{"compound": "tetragonal Y₂Pt₄Zn₃Al", "space_group": "P-4m2, #115", "method": "DFT (r2SCAN)", "λ_dip (reflectance) [nm]": 410, "minimum reflectance of the dip [%]": 40}
{"compound": "cubic Sr₃Pd₆In₂", "space_group": "Im-3m, #229", "method": "DFT (r2SCAN)", "λ_dip (reflectance) [nm]": 480, "minimum reflectance of the dip [%]": 42}
{"compound": "LaScIr2Al", "space_group": "I-4m2", "method": "DFT (r2SCAN)", "λ_dip (reflectance) [nm]": 700, "minimum reflectance of the dip [%]": 45}
{"compound": "In3GaBi4", "space_group": "P-43m", "method": "r2SCAN+rVV10", "λ_dip (reflectance) [nm]": 460, "minimum reflectance of the dip [%]": 49}
{"compound": "orthorhombic Ba₂CuGe₂Si", "space_group": "Fmmm, #69", "method": "DFT (r2SCAN)", "λ_dip (reflectance) [nm]": 450, "minimum reflectance of the dip [%]": 39}
{"compound": "hexagonal Y₃NiAl₃Si₂", "space_group": "P-62m, #189", "method": "DFT (r2SCAN)", "λ_dip (reflectance) [nm]": 580, "minimum reflectance of the dip [%]": 48}
{"compound": "hexagonal Hf₅NiSn₃", "space_group": "P6₃/mcm, #193", "method": "DFT (r2SCAN)", "λ_dip (reflectance) [nm]": 610, "minimum reflectance of the dip [%]": 45}
{"compound": "monoclinic Pd₂ZrSe₃", "space_group": "P2₁/m, #11", "method": "r2SCAN+rVV10", "λ_dip (reflectance) [nm]": 740, "minimum reflectance of the dip [%]": 24}